Calculated properties

According to r2SCAN+SOC, conduction electrons in Ba$_{2}$CaO$_{3}$ (P$\bar{3}$m1) has a 600 K Seebeck coefficient when doped to 1e+18 carriers per cubic centimeter of -613 uV/K, a 600 K Seebeck coefficient when doped to 1e+19 carriers per cubic centimeter of -416 uV/K, a 600 K Seebeck coefficient when doped to 1e+20 carriers per cubic centimeter of -224 uV/K and a 600 K Seebeck coefficient when doped to 1e+21 carriers per cubic centimeter of -73 uV/K.

According to r2SCAN+SOC, conduction electrons in Zr$_{3}$Al$_{4}$C$_{6}$ (R$\bar{3}$m) (remark: The undoped crystal's own electrons and holes change the coefficient by 10 μV/K or more up to 10²¹ per cm³ at 300 K, up to 10²¹ at 600 K and up to 10²¹ at 900 K, and the second set's often at heavier doping and lower temperature too. Those values, of which some even have their sign reversed, hang on the overlap, and on giving electrons and holes the same relaxation time. r2SCAN can close a real gap. HSE06 gives these bands no gap) has a 600 K Seebeck coefficient when doped to 1e+20 carriers per cubic centimeter of 3 uV/K and a 600 K Seebeck coefficient when doped to 1e+21 carriers per cubic centimeter of -1 uV/K.